Calculated properties

Formula	Space group	System	Functional	Mean lattice thermal conductivity at 300 K by the Boltzmann equation in a learned potential [W/(m K)]	Lattice thermal conductivity in its best direction at 300 K by the Boltzmann equation in a learned potential [W/(m K)]	Lattice thermal conductivity in its worst direction at 300 K by the Boltzmann equation in a learned potential [W/(m K)]	Ratio of the best direction's lattice thermal conductivity to the worst's at 300 K by the Boltzmann equation in a learned potential	Mean lattice thermal conductivity with one isotope of each element at 300 K by the Boltzmann equation in a learned potential [W/(m K)]	Mean width of the phonons, as a share of their frequency, at 300 K by the Boltzmann equation in a learned potential [%]
AsCsF2O	#19	temperature: 300	Boltzmann equation in PET-MAD, on a structure that the potential relaxed and DFT didn't	0.85	1.12	0.47	2.36	0.85	6.54